First-principles data

[DFT-PBEsol] tetragonal Ba4CuAgAu2O8 (No. 139): DOS near E_F (about ±0.4 eV) = 0.672 states/eV per atom
[N12] trigonal Sn5S3Se6Te (No. 156), at the lattice parameters of Pt5S3Se6Te: DOS near E_F (about ±0.4 eV) = 0.309 states/eV per atom
[BEEF-vdW] monoclinic ScIn2SiS2 (No. 15), pressurized to 4 GPa: DOS near E_F (about ±0.4 eV) = 0.255 states/eV per atom
[DFT-r2SCAN] cubic LaNi7O12 (No. 204), pressurized to 6 GPa: DOS near E_F (about ±0.4 eV) = 0.271 states/eV per atom, spin polarization ratio near the Fermi energy = 9.42 %, max. atomic spin moment m_s = 0.955 μ_B